Calculated properties

Q: What does r2SCAN meta-GGA give for LaPd2Ag [Pmmn]?
A: The average QTAIM atomic volume of La is 20.8 Å³, the average QTAIM atomic volume of Pd is 20.8 Å³ and the average QTAIM atomic volume of Ag is 19.9 Å³.

Q: What does r2SCAN meta-GGA give for NaCd2InSe2S2 [Fmm2]?
A: The hole effective mass (harmonic mean over directions) is 0.463 mₑ, the highest Γ-point phonon frequency of the simulation cell is 303.1 cm^-1 and the alloy formation enthalpy from the I-42m parent compounds NaCd2InS4 and NaCd2InSe4 is 3.031 meV per atom.

Task: estimate the r2SCAN+rVV10 result for the MgO(100) (Fm-3m)/GaAs(100) (F-43m) interface, coincidence cell 2.
Answer: work of separation per unit area 0.716 J/m^2, shortest interatomic distance across the interface 2.01 Å and interfacial dipole energy -1.87 eV

Task: estimate the r2SCAN+U result for Co4B2S6O25 [P-1].
Answer: N_V (300 K) 6.9e+20 cm^-3, spacing between the uppermost valence band and the next one of like spin 0.09 eV and E_VBM − E_VBM(opposite spin) 0.07 eV